Calculated properties

According to r2SCAN, BaPd3Al5 (space group Cmcm) has a 5p-projected electron count per Ba site in the occupied bands of 6.0, a band center ε_5p − EF of occupied Ba states of -13.42 eV, a 4d-projected electron count per Pd site in the occupied bands of 9.4, a band center ε_4d − EF of occupied Pd states of -3.87 eV, a 3p-projected electron count per Al site in the occupied bands of 2.2 and a band center ε_3p − EF of occupied Al states of -3.30 eV.
At the r2SCAN level, RuAl5 (space group P-62m) shows a σ_abs/V for a small spherical nanoparticle in water at λ = 400–700 nm of 6.3 μm²/μm³ and a σ_abs/V for a small spherical nanoparticle in water at λ = 700–1350 nm of 2.2 μm²/μm³.
At the r2SCAN level, Ba₅In₂Bi (space group I4/mcm, #140) shows a density of states at the Fermi level of 0.52 per eV per atom.
At the r²SCAN+rVV10 level, melt-quenched amorphous Al–Mg–Si–B–O–N (19.6 at.% Al, 10.5 at.% Mg, 8.2 at.% Si, 7.3 at.% B, 28.8 at.% O and 25.6 at.% N) (remark: a learned potential made the glass) shows a specific heat capacity in the harmonic approximation at 500 K of 1.05 J/(g K) and a specific heat capacity in the harmonic approximation at 600 K of 1.11 J/(g K).
At the HSE06 level, Pb₂CuNpO₆ (space group C2/m, #12) shows a calculated minimum direct energy gap of 3.01 eV.
According to r2SCAN, ScSnO (space group P4/nmm, #129) has an elastic shear modulus of 34 GPa and an E-modulus of 91 GPa.
At the r²SCAN+U level, Mg₃Mn₄O₇ (space group Immm, #71) shows a net spin moment of 0.00 μ_B/atom.
At the r²SCAN+rVV10 level, BaLa2Se3 (space group P-3m1) shows an elastic shear modulus of 32.4 GPa, an E-modulus of 82.8 GPa, a Poisson's ratio of 0.28, a crystal density of 5.96 g/cm³, a bulk modulus (K) of 62.1 GPa and a universal anisotropy index (5G_V/GR + KV/KR − 6) of 2.3.
At the MACE-MPA-0 (machine-learned potential) level, Hf₂PtPd (space group Amm2, #38) shows a lowest ω_opt(Γ) (< 0 if imaginary) of 88.61 cm⁻¹.
At the r²SCAN+rVV10 level, Li2In2SiSe6 (space group Cc) shows a formation energy per atom of -0.89 eV atom⁻¹.
At the r²SCAN with HSE06 band edges level, a substitutional Zr impurity at the Bi site (Zr_Bi) in Bi₁₂SnO₂₀ (space group I23, #197) (Δμ at the growth limit of lowest defect ΔHf) shows a formation energy with the Fermi level at midgap of 0.96 eV.
According to r2SCAN, BaIr₂Zn (space group R3̄m, #166) has a dNN(Ir–Zn) of 2.57 angstrom and a dNN(Ba–Ir) of 2.96 angstrom.
According to MACE-MPA-0 (machine-learned potential), Mo₂Rh₄CoNi (space group Ima2, #46) has a formation energy per atom of -0.16 eV atom⁻¹.
At the HSE06 level, Ag₃RuBr₇ (space group Cm, #8) shows a calculated band gap of 0.80 eV.
At the r²SCAN+rVV10 with HSE06 band edges level, H in an interstitial position (Hᵢ) in Ba₂SrAs₄ (space group Fdd2, #43) (remark: further charges may be stable) shows a transition level (+/-) above Ev of 0.74 eV and a transition level (+/-) below Ec of 0.44 eV.
According to LDA, SnSi₅C₆ (space group Pmm2, #25) has an atomic volume of 11.0 A^3/atom.